Simulation summary

PET-OMat-S (machine-learned potential) predicts that trigonal RuCo in P3m1, no. 156 has a unit cell volume (Z = 4) of 99.27 Å³. r²SCAN gives cubic K2SiH6 a unit cell volume (36 atoms) of 466.6 Å³ and a volume per atom of 12.96 Å³. r2SCAN+rVV10 gives triclinic C18H32Cl2N2O4 in P-1, no. 2 a unit cell volume (58 atoms) of 492.4 Å³. r2SCAN+rVV10 gives triclinic OsSi4P4 in P1, no. 1 a unit cell volume (9 atoms) of 151.0 Å³. HSE gives cubic CdO in Fm-3m, no. 225 a unit cell volume of 104.2 Å³ and a number of atoms in the cell of 8. r2SCAN+rVV10 gives C15H12Cl2N2O3 in Cc a unit cell volume of 1390 Å³, a number of formula units Z of 4 and a volume per atom of 10.22 Å³. r²SCAN gives rhombohedral NaAgF2 in R-3m, no. 166 a unit cell volume (hexagonal axes) of 179.5 Å³ and a number of atoms in the cell of 12. r²SCAN predicts that cubic LiPb2Sn in Fm-3m, no. 225 has a unit cell volume of 431.7 Å³ and a number of formula units Z of 4. r²SCAN gives rhombohedral CoPdNi2 in R3m, no. 160 a unit cell volume (hexagonal axes, 12 atoms) of 142.3 Å³. vdW-DF-cx predicts that Mg3Ir2RhSn3 in P-62m has a unit cell volume (Z = 1) of 162.6 Å³ and a volume per atom of 18.07 Å³. r²SCAN gives trigonal CaAl2Si2 in P-3m1, no. 164 a unit cell volume (Z = 1) of 105.4 Å³ and a volume per atom of 21.07 Å³. r2SCAN+rVV10 gives tetragonal Rb2SnBr5Cl in I4mm, no. 107 a unit cell volume (18 atoms) of 580.1 Å³. SevenNet-0 (machine-learned potential) gives hexagonal Mg3Y3PtAgAl in P-6, no. 174 a unit cell volume (Z = 1) of 206.0 Å³ and a volume per atom of 22.89 Å³. r²SCAN predicts that tetragonal Nd3Ni2B2N3 in I4/mmm, no. 139 has a unit cell volume of 266.8 Å³ and a number of formula units Z of 2. HSEsol predicts that orthorhombic TiWCoCu in Pmmm, no. 47 has a unit cell volume of 51.12 Å³, a number of atoms in the cell of 4 and a volume per atom of 12.78 Å³. GGA-PBEsol predicts that C14 SrMg2 has a unit cell volume (Z = 4) of 365.4 Å³. GGA-PBEsol gives orthorhombic Fe3Pd5 in Cmmm, no. 65 a unit cell volume (16 atoms) of 217.4 Å³ and a volume per atom of 13.59 Å³. r²SCAN gives orthorhombic Nb2Ge in Pnma, no. 62 a unit cell volume of 205.4 Å³, a number of formula units Z of 4 and a volume per atom of 17.12 Å³. r²SCAN gives Y5ScSb6 in C2/m a unit cell volume of 701.7 Å³ and a number of atoms in the cell of 24. r²SCAN predicts that tetragonal Sc2GeO2 in I4/mmm, no. 139 has a unit cell volume (Z = 2) of 158.3 Å³ and a volume per atom of 15.83 Å³. SevenNet-0 (machine-learned potential) gives orthorhombic MoNb5N6 in Cmmm, no. 65 a unit cell volume (24 atoms) of 263.6 Å³ and a volume per atom of 10.98 Å³. r2SCAN+D3(BJ)-ATM gives monoclinic TaAu2 in P2_1/m, no. 11 a unit cell volume (Z = 2) of 103.3 Å³. r²SCAN gives orthorhombic TiMo5P2 in I222, no. 23 a unit cell volume (Z = 4) of 465.6 Å³ and a volume per atom of 14.55 Å³. MACE-MPA-0 (machine-learned potential) gives hexagonal TaPdSi in P-62m, no. 189 a unit cell volume of 134.6 Å³ and a number of atoms in the cell of 9. r²SCAN gives trigonal InIrO in P-3, no. 147 a unit cell volume of 537.1 Å³, a number of formula units Z of 12 and a volume per atom of 14.92 Å³. r2SCAN+U gives rhombohedral LiCr2SbO6 in R3, no. 146 a unit cell volume (hexagonal axes, 30 atoms) of 308.4 Å³. spline MEAM (force field) gives body-centered cubic W a unit cell volume of 32.41 Å³, a number of atoms in the cell of 2 and a volume per atom of 16.20 Å³. r²SCAN gives NaSbS2 in C2/m a unit cell volume of 372.0 Å³ and a number of atoms in the cell of 16. r2SCAN+rVV10 gives rhombohedral Na3P7 in R3c, no. 161 a unit cell volume (hexagonal axes, Z = 6) of 1388 Å³. r²SCAN gives ScPdZn in Cmcm a unit cell volume (Z = 4) of 204.8 Å³. GGA-PBEsol gives Mg3Sr3As4P2 in P-62m a unit cell volume of 292.3 Å³ and a number of formula units Z of 1. SevenNet-0 (machine-learned potential) predicts that trigonal MoVC2 in P-3m1, no. 164 has a unit cell volume (Z = 1) of 39.39 Å³.